First-principles data

r2SCAN+rVV10 run on rubidium sodium neptunium sulfide Rb4NaNp3S8 [R-3m] finished: net magnetization = 0.6 μB/atom
PBEsol run on intermetallic GdPd2Ga3 [P6/mmm] finished: net magnetization = 1.2 μB/atom
r2SCAN run on CeB2C [R-3m] finished: net magnetization = 0.0 μB/atom
r2SCAN run on samarium manganese titanium oxide Sm2MnTiO6 [P2_1/c] (remark: 4f moments left out) finished: net magnetization = 0.0 μB/atom
r2SCAN run on lithium iron arsenide LiFe5As4 [C2/m] finished: net magnetization = 1.2 μB/atom
GAM run on lead cobalt sulfide PbCoS2 [P4/nmm], alternating spin-up and spin-down (110) planes (remark: doubtful) finished: net magnetization = 0.0 μB/atom
r2SCAN run on Li3ScB2O6 [P2_1/c] finished: net magnetization = 0.0 μB/atom
r2SCAN run on YMn2GeC [Cmcm] finished: net magnetization = 0.0 μB/atom
r2SCANh run on Ba2AgBiTi4O12 [Amm2] finished: net magnetization = 0.0 μB/atom
r2SCAN run on copper zinc gold fluoride CuZnAuF6 [C2/c] finished: net magnetization = 0.0 μB/atom
mBEEF run on potassium ruthenium fluoride K2RuF6 [P-3m1] finished: net magnetization = 0.2 μB/atom
r2SCAN run on intermetallic Ta2CrFe3 [R-3m] finished: net magnetization = 0.0 μB/atom